[r2SCAN] Sn2ZnHgSb4 (space group No. 82), under +1.5% shear between [110] and [001]: strain energy per atom = 0.657 meV per atom, τ = 0.435 GPa